Simulation summary

At the r2SCAN+rVV10 level, ZnGaAlTe2Se2 (P1) shows a second-order elastic constant C45 of -0.1 GPa, a second-order elastic constant C46 of 0.6 GPa and a second-order elastic constant C56 of 0.0 GPa. According to r2SCAN, Sc3NiIr2 (P-3m1) has a second-order elastic constant C11 of 243 GPa, a second-order elastic constant C12 of 117 GPa, a second-order elastic constant C13 of 103 GPa, a second-order elastic constant C33 of 252 GPa, a second-order elastic constant C44 of 49.2 GPa and a second-order elastic constant C14 of -17.8 GPa. At the r2SCAN level, Cs2PO3F (Pnma) shows a second-order elastic constant C11 of 41.7 GPa, a second-order elastic constant C12 of 17.6 GPa, a second-order elastic constant C13 of 17.6 GPa, a second-order elastic constant C22 of 44.0 GPa, a second-order elastic constant C23 of 18.1 GPa and a second-order elastic constant C33 of 43.5 GPa. At the r2SCAN level, Sc3Zn2In4 (C2/m) shows a second-order elastic constant C46 of 4.3 GPa. According to r2SCAN, VFeNi6 (P4/mmm) has a second-order elastic constant C11 of 323 GPa, a second-order elastic constant C12 of 176 GPa, a second-order elastic constant C13 of 180 GPa, a second-order elastic constant C33 of 315 GPa, a second-order elastic constant C44 of 149 GPa and a second-order elastic constant C66 of 150 GPa. At the r2SCAN level, Sc2CoCu (P4/mmm) shows a second-order elastic constant C11 of 169 GPa, a second-order elastic constant C12 of 53.7 GPa, a second-order elastic constant C13 of 62.2 GPa, a second-order elastic constant C33 of 153 GPa, a second-order elastic constant C44 of 53.5 GPa and a second-order elastic constant C66 of 45.7 GPa. At the r2SCAN level, Ca2Ni5Cu5 (Pmmm) shows a second-order elastic constant C11 of 254 GPa, a second-order elastic constant C12 of 87.2 GPa, a second-order elastic constant C13 of 77.4 GPa, a second-order elastic constant C22 of 196 GPa, a second-order elastic constant C23 of 81.3 GPa and a second-order elastic constant C33 of 189 GPa. According to r2SCAN, NiRhPdPt (I-4m2) has a second-order elastic constant C11 of 296 GPa, a second-order elastic constant C12 of 192 GPa, a second-order elastic constant C13 of 177 GPa, a second-order elastic constant C33 of 311 GPa, a second-order elastic constant C44 of 125 GPa and a second-order elastic constant C66 of 137 GPa. According to r2SCAN, Yb5Pt2 (C2/c) has a second-order elastic constant C44 of 30.8 GPa, a second-order elastic constant C55 of 32.3 GPa, a second-order elastic constant C66 of 19.1 GPa, a second-order elastic constant C15 of 1.8 GPa, a second-order elastic constant C25 of -1.6 GPa and a second-order elastic constant C35 of 0.4 GPa. According to r2SCAN, SrMg3Cu2 (P6/mmm) has a second-order elastic constant C11 of 66.2 GPa, a second-order elastic constant C12 of 29.9 GPa, a second-order elastic constant C13 of 37.5 GPa, a second-order elastic constant C33 of 72.4 GPa and a second-order elastic constant C44 of 28.4 GPa. According to r2SCAN+rVV10, C8H11N3O4 (P2_1) has a second-order elastic constant C11 of 25.6 GPa, a second-order elastic constant C12 of 28.1 GPa, a second-order elastic constant C13 of 13.0 GPa, a second-order elastic constant C22 of 39.9 GPa, a second-order elastic constant C23 of 14.7 GPa and a second-order elastic constant C33 of 44.0 GPa. According to r2SCAN, SrMg3Al (P2_1/m) has a second-order elastic constant C11 of 58.3 GPa, a second-order elastic constant C12 of 18.1 GPa, a second-order elastic constant C13 of 20.7 GPa, a second-order elastic constant C22 of 60.9 GPa, a second-order elastic constant C23 of 25.9 GPa and a second-order elastic constant C33 of 51.1 GPa. At the r2SCAN level, La2Ni4GaAs3 (P-4m2) shows a second-order elastic constant C11 of 204 GPa, a second-order elastic constant C12 of 66.6 GPa, a second-order elastic constant C13 of 96.6 GPa, a second-order elastic constant C33 of 181 GPa, a second-order elastic constant C44 of 71.5 GPa and a second-order elastic constant C66 of 48.5 GPa. According to r2SCAN+rVV10, Cs2PtSb2 (Cmcm) has a second-order elastic constant C44 of 8.7 GPa, a second-order elastic constant C55 of 5.9 GPa and a second-order elastic constant C66 of 10.4 GPa. According to r2SCAN, ZrAs2O7 (P2_1/c) has a second-order elastic constant C44 of 35.1 GPa, a second-order elastic constant C55 of 23.5 GPa, a second-order elastic constant C66 of 33.6 GPa, a second-order elastic constant C15 of 2.9 GPa, a second-order elastic constant C25 of -5.2 GPa and a second-order elastic constant C35 of 8.0 GPa. At the r2SCAN+U level, Ag7FeF12 (R-3) shows a second-order elastic constant C11 of 98.2 GPa, a second-order elastic constant C12 of 72.3 GPa, a second-order elastic constant C13 of 50.2 GPa, a second-order elastic constant C33 of 54.7 GPa, a second-order elastic constant C44 of 8.9 GPa and a second-order elastic constant C14 of 0.5 GPa. According to r2SCAN, Ca2AgWO6 (P2_1/c) (remark: elastically unstable) has a second-order elastic constant C44 of 68.0 GPa, a second-order elastic constant C55 of 56.0 GPa, a second-order elastic constant C66 of -66.3 GPa, a second-order elastic constant C15 of 3.2 GPa, a second-order elastic constant C25 of -5.4 GPa and a second-order elastic constant C35 of 28.6 GPa. According to r2SCAN+U, Rb2CeMnO4 (P2/m) has a second-order elastic constant C46 of -5.1 GPa.